Within DFT-r2SCAN, the 237Np Mössbauer spectrum of NpCu2Sr2S5 (space group C2/m, No. 12) is found to have an isomer shift against NpAl2 (Np) of 2 mm/s.